Simulation summary

| crystal | space group | case | method | result |
|---|---|---|---|---|
| V-Cr-Mn compound V$_4$Cr$_2$Mn$_3$ | No. 164 | - | r2SCAN | maximum local spin magnetic moment μ$_{spin}$ within a sphere 2.75 μB |
| CuInP2Se6 | P-31c | electrons | HSE06 + spin-orbit coupling | 300 K Seebeck coefficient when doped to 1e+18 carriers per cubic centimeter -289 μV/K; 300 K Seebeck coefficient when doped to 1e+19 carriers per cubic centimeter -117 μV/K; 300 K Seebeck coefficient when doped to 1e+20 carriers per cubic centimeter -50 μV/K |
| RhSbS$_4$ | No. 12 | - | HSE06 + spin-orbit coupling | intrinsic thermopower at 900 K 239 μV/K |
| C$_{30}$H$_{26}$F$_8$N$_4$O$_2$ | No. 2 | - | r2SCAN+rVV10 | n-type DOS effective mass 12 m₀; N$_C$ (300 K) 1.1e+21 per cm³; energy difference between the first and second conduction bands 0.20 eV; effective hole mass 11 m₀; m$_{dh}$* 7.8 m₀; VB effective density of states at 300 K 5.5e+20 per cm³ |
| Sc$_6$As$_5$Te | No. 12 | - | r2SCAN | compression modulus 88 GPa |
| MgPd8Ga2 | C2/m | - | r2SCAN | stiffness coefficient c$_{44}$ 53.4 GPa; stiffness coefficient c$_{55}$ 24.9 GPa; stiffness coefficient c$_{66}$ 68.1 GPa; stiffness coefficient c$_{15}$ -14.7 GPa; stiffness coefficient c$_{25}$ 15.0 GPa; stiffness coefficient c$_{35}$ 9.2 GPa |
| Co-Ni compound CoNi$_3$ | No. 25 | - | r2SCAN | reflectance at 450 nm 68 %; reflectance at 550 nm 71 %; reflectance at 633 nm 71 %; reflectance at 650 nm 71 % |
| orthorhombic germanium selenide | - | Ge/Se site exchange, charge: 0 | r2SCAN+rVV10 | total energy change on exchanging the positions of two nearby atoms 2.48 eV |